[SevenNet-l3i5 (machine-learned potential)] orthorhombic Cd₂ZnCuSc₃Si₂ in Amm2: unit-cell volume (18 atoms) = 328.4 Å³, volume per atom = 18.24 Å³
[DFT (PBE)] B20 nickel monosilicide: unit cell volume (8 atoms) = 92.22 Å³, volume per atom = 11.53 Å³
[SevenNet-0 (machine-learned potential)] cubic PbCu₇ in Fm3̄m: unit cell volume = 448.9 Å³, number of atoms in the cell = 32
[r²SCAN+rVV10] orthorhombic BeRb₂Se₂ in Ibam: unit cell volume = 576.6 Å³, number of atoms in the cell = 20
[PET-OMat-S (machine-learned potential)] trigonal ZrSiC₂ in P3m1: unit cell volume (Z = 3) = 161.6 Å³
[DFT (r2SCAN)] rhombohedral Mg₅Ca₇Te₄O₂₄ in R3: volume of the unit cell (hexagonal axes) = 1397 Å³, number of formula units Z = 3, volume per atom = 11.64 Å³
[rev-vdW-DF2] monoclinic Al₂Se₅ in Cc: unit cell volume = 697.7 Å³, number of formula units Z = 4
[DFT (PBEsol)] rhombohedral GaBiN₂ in R3̄m: cell volume V (hexagonal axes) = 154.6 Å³, number of formula units Z = 3
[DFT (r2SCAN)] β-hafnium molybdate: cell volume V (Z = 4) = 568.0 Å³
[SevenNet-l3i5 (machine-learned potential)] orthorhombic AlMgCuAs₂ in Pmmm: conventional cell volume (Z = 1) = 111.9 Å³, volume per atom = 22.37 Å³
[DFT (r2SCAN)] Ti3Nb in Amm2: unit cell volume = 139.3 Å³, number of formula units Z = 2
[DFT (PBEsol)] Li3ZnAg3 in Amm2 (remark: doubtful: it relaxed to a cell whose proportions differ from the given one's by over 8%): conventional cell volume (Z = 4) = 417.5 Å³
[r²SCAN+rVV10] trigonal Ho₂CF₂ in P3̄m1: cell volume (Z = 1) = 70.65 Å³
[DFT (r2SCAN)] orthorhombic BeSiB₂O₆ in Fdd2: conventional cell volume = 648.0 Å³, number of atoms in the cell = 80
[DFT-LDA] KNbO3 in Amm2: conventional cell volume = 124.6 Å³, number of formula units Z = 2
[LAK] monoclinic In₂AsP in Cm: unit cell volume = 453.2 Å³, number of formula units Z = 4
[DFT (PBEsol)] CuPt-ordered Ga₂PAs: volume of the unit cell (hexagonal axes) = 261.5 Å³, number of formula units Z = 3
[DFT (PBEsol)] monoclinic GeHfO₄ in P2₁/m: cell volume (Z = 2) = 212.3 Å³, volume per atom = 17.69 Å³
[hybrid DFT (HSE06)] trigonal GaTm₂SiSe₄ in P3̄m1: cell volume = 445.0 Å³, number of atoms in the cell = 16, volume per atom = 27.81 Å³
[DFT (PBE)] HfTiGe2 in Pmma: volume of the unit cell = 141.2 Å³, number of formula units Z = 2
[PET-OMat-S (machine-learned potential)] monoclinic Bi₄Sc₂Ba₃ in C2/m: unit cell volume = 725.1 Å³, number of formula units Z = 2
[PBE+D3(BJ)] β-molybdenum ditelluride: unit cell volume = 288.5 Å³, number of formula units Z = 4
[DFT (r2SCAN)] Cu2CdSiTeS3 in Cm: unit cell volume = 337.6 Å³, number of formula units Z = 2, volume per atom = 21.10 Å³
[PET-MAD-S 1.6 (machine-learned potential)] ZrW2C2 in Immm: conventional cell volume (Z = 2) = 128.8 Å³